Ca2Bi2Se5 (P-3m1), interstitial H, in the growth that favours it most
functional: r2SCAN+rVV10 with HSE06 band edges
formation energy in the +1 charge state with the Fermi level at the valence band maximum: 0.57 eV
formation energy in the -1 charge state with the Fermi level at the valence band maximum: 2.69 eV

TlHoSe2 (R-3m)
functional: r2SCAN+rVV10
average vibrational frequency of the thallium atoms: 44 cm-1
average vibrational frequency of the holmium atoms: 102 cm-1
average vibrational frequency of the selenium atoms: 132 cm-1

Ca5MgNi4 (C2/m)
functional: DFT-r2SCAN
unscreened Drude plasma frequency ħω_p: 2.95 eV
minimum Drude plasma frequency over polarization directions: 2.59 eV
ħω of the lowest plasmon: 9.97 eV
−Re(ε)/Im(ε) at a wavelength of 633 nm: 0.38
solar-weighted absorptance of an optically thick sample: 41 %
T_vis of a 10 nm film: 38 %

MoMnP (Pnma)
functional: DFT-r2SCAN
total magnetic moment per atom: 0.00 Bohr magnetons per atom

MnSn3S6 (P21/m)
functional: DFT-r2SCAN
bulk/shear modulus ratio: 2.08
longitudinal sound velocity v_L: 4.04 km/s
shear sound velocity: 2.19 km/s
average elastic wave velocity v_m: 2.44 km/s
Debye temperature T_D: 258 K
lower limit of lattice thermal conductivity: 0.59 W/(m·K)

Ca3Mn3N5 (P-1)
functional: r2SCAN shifted to the HSE06 gap
refractive index n (λ → ∞): 3.31
high-frequency dielectric constant: 11.0
589 nm refractive index: 2.82
birefringence Δn at long wavelengths: 0.504
birefringence at a wavelength of 589 nm: 1.664
direct absorption onset at α = 1 μm⁻¹: 1.35 eV

ilmenite-type magnesium metagermanate (R-3), at 300 K
functional: DFT-r2SCAN
phononic part of the thermal conductivity: 17 W/(m·K)
isotopically pure κ_ph: 17 W/(m·K)
κ_ph with boundary scattering for 100 nm grains: 9.5 W/(m·K)
thermal diffusivity of the lattice: 5.6 mm²/s
constant-volume heat capacity: 3.01 MJ/(m³ K)
mode-heat-capacity-weighted average anharmonic linewidth as a percentage of frequency: 1.2

HfTiSbAs (P63mc)
functional: DFT-r2SCAN
V/N: 20.4 Å^3/atom

Mg2Hg3Te5 (I-4m2), +1.6% biaxial strain in the (001) plane, other dimensions held
functional: DFT-HSE06
calculated direct gap E_g,dir: 0.960 eV
strain energy per atom: 4.537 meV/atom
avg. in-plane stress (+ = tension): 1.271 GPa

NaPu2Br6 (R3)
functional: r2SCAN+rVV10
effective mass of electrons: 12.00 mₑ

Ba3Bi2(PO4)4 (C2/c), point defect Bi_{Ba}, site 4e at 0 0.05 0.25
functional: DFT-HSE06
E(+1/−1) - E_VBM: 4.08 eV
E_CBM - E(+1/−1): 1.45 eV

GdZnAlGe2 (P3m1)
functional: DFT-r2SCAN
formation energy per atom: -0.51 eV per atom